Computed values

Zr2MnCo6Sn3 (Immm)
functional: HSE06
remark: doubtful
cell volume V: 370.4 Å³
number of atoms in the cell: 24

Tl5Si2 (P-3m1, no. 164)
functional: r²SCAN
cell volume V (77 atoms): 2177 Å³

CuZn2GaTe4 (I-42m, no. 121)
functional: PBEsol
unit-cell volume (16 atoms): 437.0 Å³

WGeSi (Cmcm)
functional: PET-OMAD-S (machine-learned potential)
volume of the unit cell (12 atoms): 169.7 Å³

Na3Ba3As2Bi (P-62m)
functional: PBEsol
cell volume (9 atoms): 282.6 Å³

Ni2Co3Al5 (P-6m2)
functional: PET-OMat-S (machine-learned potential)
volume of the conventional unit cell (Z = 1): 133.3 Å³

ZrMoS4 (Cm, no. 8)
functional: r2SCAN+D3(BJ)
conventional cell volume: 238.4 Å³
number of formula units Z: 2

LaPtGa3 (I4mm, no. 107)
functional: r2SCAN+SOC
conventional cell volume: 200.2 Å³
number of formula units Z: 2

LuGaAl2Se6 (R3m, no. 160)
functional: LDA
volume of the unit cell (hexagonal axes, Z = 3): 701.7 Å³

Na2MnTeO6 (P-31c, no. 163)
functional: r2SCAN+U
conventional cell volume: 238.0 Å³
number of formula units Z: 2

HgZn4SeS2Te2 (R3m, no. 160)
functional: PBEsol
remark: doubtful: the k-mesh, or the interpolation on it, may be too coarse
unit-cell volume (hexagonal axes, 30 atoms): 738.8 Å³

Ta2CSn (R-3m, no. 166)
functional: r²SCAN
volume of the unit cell (hexagonal axes, 12 atoms): 189.8 Å³

YSeF (P4/nmm)
functional: SevenNet-0 (machine-learned potential)
cell volume (Z = 2): 107.9 Å³

ordered Sc0.8In0.2N (R-3m, no. 166)
functional: LDA
unit cell volume (hexagonal axes, 30 atoms): 335.7 Å³
volume per atom: 11.19 Å³

Ge5SSeTe3 (Cm, no. 8)
functional: LDA
volume of the conventional unit cell: 473.8 Å³
number of atoms in the cell: 20

NbP2 (P6/mmm, no. 191)
functional: LDA
cell volume (3 atoms): 42.34 Å³

TeCl6 (R-3, no. 148)
functional: rev-vdW-DF2
cell volume (hexagonal axes): 571.6 Å³
number of atoms in the cell: 21

CaIn2C2 (P-3m1)
functional: r²SCAN
volume of the conventional unit cell: 82.80 Å³
number of formula units Z: 1

ScSi2NbTe8 (Cm, no. 8)
functional: PET-MAD-S 1.6 (machine-learned potential)
unit-cell volume: 705.4 Å³
number of formula units Z: 2
volume per atom: 29.39 Å³

LiZnSiPN4 (I-4, no. 82)
functional: r2SCAN+rVV10
cell volume: 154.1 Å³
number of formula units Z: 2

C54 TiSi2 (Fddd)
functional: MACE-MPA-0 (machine-learned potential)
unit cell volume: 335.9 Å³
number of atoms in the cell: 24

BaCaCuIn (R3m, no. 160)
functional: PET-OMat-S (machine-learned potential)
unit cell volume (hexagonal axes, 12 atoms): 424.3 Å³

NaScTi2O6 (Pmc21, no. 26)
functional: r²SCAN
unit cell volume: 208.6 Å³
number of formula units Z: 2

K2HgReCl8 (P2/m, no. 10)
functional: r2SCAN+rVV10
volume of the conventional unit cell: 350.8 Å³
number of atoms in the cell: 12